Simulation summary

Crystal	Symmetry	Functional	Result
Al2PAs	P-4m2	SevenNet-l3i5 (machine-learned potential)	unit cell volume 88.04 Å³; number of formula units Z 1
NbPdGe	P4/nmm	AM05	cell volume (Z = 2) 97.52 Å³; volume per atom 16.25 Å³
Nb4Sb2O	P-6m2	MS2	conventional cell volume 128.7 Å³; number of formula units Z 1
Ti2Se3	P21/m	r2SCAN	cell volume V 208.4 Å³; number of atoms in the cell 10; volume per atom 20.84 Å³